DFT results

Ga2TeS4 [C2/m] was studied in r2SCAN+D3(BJ), where its conventional cell volume equals 328.8 Å³ and its number of atoms in the cell equals 14.